When Mg3CdTe4 [P-43m] is calculated with r2SCAN+rVV10 and r2SCAN, the elastic constant (C11) is 50.0 GPa, the elastic constant (C12) is 34.5 GPa and the elastic constant (C44) is 18.8 GPa.
When Ti₂Ni₂Au [#127] is calculated with r2SCAN meta-GGA, the elastic constant (C11) is 300 GPa, the elastic constant (C12) is 122 GPa, the elastic constant (C13) is 129 GPa, the elastic constant (C33) is 254 GPa, the elastic constant (C44) is 72.0 GPa and the elastic constant (C66) is 92.7 GPa.
When FeSi₂ [#12] is calculated with r2SCAN meta-GGA, the elastic constant (C44) is 160 GPa, the elastic constant (C66) is 115 GPa and the elastic constant (C35) is -8.2 GPa.
When C₈H₂Cu₂N₁₂O [#15] is calculated with r2SCAN+rVV10, the elastic constant (C44) is 19.1 GPa, the elastic constant (C55) is 20.1 GPa, the elastic constant (C66) is 12.4 GPa, the elastic constant (C15) is -3.0 GPa, the elastic constant (C25) is 7.3 GPa and the elastic constant (C35) is 1.2 GPa.
When RhAsTe [#198] is calculated with r2SCAN meta-GGA, the elastic constant (C11) is 275 GPa, the elastic constant (C12) is 55.9 GPa and the elastic constant (C44) is 70.4 GPa.
When Mg₁₂ZnGa₃ [#123] is calculated with r2SCAN meta-GGA, the elastic constant (C11) is 73.5 GPa, the elastic constant (C12) is 34.6 GPa, the elastic constant (C13) is 33.3 GPa, the elastic constant (C33) is 74.1 GPa, the elastic constant (C44) is 31.0 GPa and the elastic constant (C66) is 30.6 GPa.
When CaMg₆In₄ [#187] is calculated with r2SCAN meta-GGA, the elastic constant (C11) is 56.5 GPa, the elastic constant (C12) is 39.2 GPa, the elastic constant (C13) is 28.1 GPa, the elastic constant (C33) is 74.3 GPa and the elastic constant (C44) is 23.3 GPa.
When CaMg₇Zn₅ [#44] is calculated with r2SCAN meta-GGA, the elastic constant (C11) is 95.8 GPa, the elastic constant (C12) is 31.8 GPa, the elastic constant (C13) is 27.4 GPa, the elastic constant (C22) is 104 GPa, the elastic constant (C23) is 18.3 GPa and the elastic constant (C33) is 106 GPa.
When CaCu₂Ga₅ [#71] is calculated with r2SCAN meta-GGA, the elastic constant (C11) is 133 GPa, the elastic constant (C12) is 51.9 GPa, the elastic constant (C13) is 30.4 GPa, the elastic constant (C22) is 158 GPa, the elastic constant (C23) is 58.0 GPa and the elastic constant (C33) is 135 GPa.
When Ti2Pt3Zn [C2/m] is calculated with r2SCAN meta-GGA, the elastic constant (C46) is 22.8 GPa.
We ran r2SCAN+rVV10 on C₂₄H₂₂Cu₂I₂N₄ [#2] and found that its elastic constant (C45) is 4.7 GPa, its elastic constant (C46) is -0.4 GPa and its elastic constant (C56) is -0.8 GPa.
When K₄VP₂S₉ [#33] is calculated with r2SCAN+rVV10, the elastic constant (C11) is 41.0 GPa, the elastic constant (C12) is 10.2 GPa, the elastic constant (C13) is 19.4 GPa, the elastic constant (C22) is 46.4 GPa, the elastic constant (C23) is 9.9 GPa and the elastic constant (C33) is 35.3 GPa.